compound, method, remark, result
Pm-3m PrMg(100) on P63mc PbI2(0001) [4H polytype], r²SCAN+rVV10 with HSE06 band edges, this method failed a lab check: a barrier's change between two metals on one substrate; 4f levels left out, Schottky barrier to the valence band 2.04 eV
HfRu(100) contact to tin(IV) fluoride (001), r²SCAN+rVV10 with HSE06 band edges, this method failed a lab check: a barrier's change between two metals on one substrate, Schottky barrier to the valence band 5.47 eV
gallium nitride with an a-Al0.5B0.5O0.6N0.6 overlayer, r²SCAN with hybrid band edges, a learned potential made the glass, valence band discontinuity ΔEv (positive if higher in GaN) -0.238 eV
amorphous Si0.9Ho0.1O1.95 on GaN, r²SCAN with hybrid band edges, a learned potential made the glass; 4f levels left out, valence band discontinuity ΔEv (positive if higher in GaN) 2.001 eV
"largely disordered Mo3La deposited on a-ZrO2, with 7 O/nm² at the interface", r²SCAN with HSE06 band edges, a learned potential made the glass; doubtful, Schottky barrier to the valence band 4.282 eV
"largely disordered BeIr deposited on a-ZrO2, with 2 O/nm² at the interface", r²SCAN with HSE06 band edges, a learned potential made the glass; doubtful, Schottky barrier to the valence band 3.432 eV
"crystalline Rh3Nb deposited on a-ZrO2, with 2 O/nm² at the interface", r²SCAN with HSE06 band edges, a learned potential made the glass; doubtful, Schottky barrier to the valence band 3.439 eV
amorphous La0.9Ca0.1O1.45 on GaN, r²SCAN with hybrid band edges, a learned potential made the glass, valence band discontinuity ΔEv (positive if higher in GaN) 0.152 eV
"crystalline PdRe deposited on a-ZrO2, with 2 O/nm² at the interface", r²SCAN with HSE06 band edges, a learned potential made the glass; doubtful, Schottky barrier to the valence band 3.212 eV
Pt3Cu deposited on a-ZrO2, r²SCAN with HSE06 band edges, a learned potential made the glass; doubtful, Schottky barrier to the valence band 2.97 eV
4H-SiC with an a-Ga0.9Sn0.1O1.55 overlayer, r²SCAN with hybrid band edges, a learned potential made the glass, valence band discontinuity ΔEv (positive if higher in 4H-SiC) 2.523 eV
MoZn deposited on a-SiO2, r²SCAN with HSE06 band edges, a learned potential made the glass; doubtful, Schottky barrier to the valence band 5.222 eV
InTa deposited on a-Al2O3, r²SCAN with HSE06 band edges, a learned potential made the glass; doubtful, Schottky barrier to the valence band 4.20 eV
Tc3Co deposited on a-SiO2, r²SCAN with HSE06 band edges, a learned potential made the glass; doubtful, Schottky barrier to the valence band 4.92 eV
"crystalline W3ZrN4 deposited on a-ZrO2, with 7 O/nm² at the interface", r²SCAN with HSE06 band edges, a learned potential made the glass; doubtful, Schottky barrier to the valence band 3.101 eV
titanium disilicide (001) [Fddd] contact to bismuth selenide (0001), r²SCAN+rVV10 with HSE06 band edges, this method failed a lab check: a barrier's change between two metals on one substrate, Schottky barrier to the valence band 1.28 eV
"crystalline Hf3VN4 deposited on a-Al2O3, with 2 O/nm² at the interface", r²SCAN with HSE06 band edges, a learned potential made the glass; doubtful, Schottky barrier to the valence band 4.526 eV
crystalline NbSc on amorphous Al2O3 with 4.5 O/nm² between them, r²SCAN with HSE06 band edges, a learned potential made the glass; doubtful, Schottky barrier to the valence band 5.135 eV
Mg3Ti deposited on a-HfSiO4, r²SCAN with HSE06 band edges, a learned potential made the glass; doubtful, Schottky barrier to the valence band 5.047 eV
"largely disordered Zn3Ir deposited on a-ZrO2, with 7 O/nm² at the interface", r²SCAN with HSE06 band edges, a learned potential made the glass; doubtful, Schottky barrier to the valence band 3.184 eV
Mn3Cd deposited on a-SiO2, r²SCAN with HSE06 band edges, a learned potential made the glass; doubtful, Schottky barrier to the valence band 5.40 eV
Zr2InN(0001) contact to bismuth selenide (0001), r²SCAN+rVV10 with HSE06 band edges, this method failed a lab check: a barrier's change between two metals on one substrate, Schottky barrier to the valence band 0.64 eV
"crystalline palladium deposited on a-ZrO2, with 4.5 O/nm² at the interface", r²SCAN with HSE06 band edges, a learned potential made the glass; doubtful, Schottky barrier to the valence band 1.957 eV
CoW deposited on a-SiO2, r²SCAN with HSE06 band edges, a learned potential made the glass; doubtful, Schottky barrier to the valence band 4.87 eV